Calculated properties

Compound  Symmetry  Theory  Remark  Result
UCaSr2P4  P2/m, #10  r2SCAN+rVV10  -  unit cell volume (8 atoms) 204.2 Å³
SnNi6Sb  P-6m2, #187  hybrid DFT (HSE06)  -  cell volume V 99.62 Å³; number of atoms in the cell 8; volume per atom 12.45 Å³
NbTl3Se2S2  Fmm2, #42  r2SCAN+rVV10  -  conventional cell volume 932.8 Å³; number of formula units Z 4
GaIn2AlPSb3  Pm, #6  HISS+SOC  -  unit cell volume (8 atoms) 233.1 Å³
KBaMo6Te6  P-6  PET-OMat-S (machine-learned potential)  -  cell volume 381.1 Å³; number of formula units Z 1
Si3Ge2Sn  Imm2  DFT (r2SCAN)  -  unit cell volume (12 atoms) 278.5 Å³
InRbH2  Pnma, #62  DFT (r2SCAN)  -  volume of the conventional unit cell (Z = 4) 358.6 Å³
Sr6Se3TeS2  C2/m, #12  hybrid DFT (HSE06)  -  unit-cell volume (24 atoms) 739.6 Å³
Mg4Mn4Si3Ge  I4mm  DFT (r2SCAN)  not the ground state; doubtful: the cells may be in different spin or electronic states, so their differences needn't come from the stated change  cell volume 382.6 Å³; number of atoms in the cell 24
AlAuS2  R-3m, #166  DFT (r2SCAN)  -  unit cell volume (hexagonal axes, 12 atoms) 232.6 Å³
HfZr2GeO8  I-4, #82  PET-OMAD-S (machine-learned potential)  -  unit cell volume (Z = 2) 258.9 Å³
Ga2MnMgAs2  Pnma, #62  DFT (PBE)  -  volume of the unit cell (Z = 4) 440.6 Å³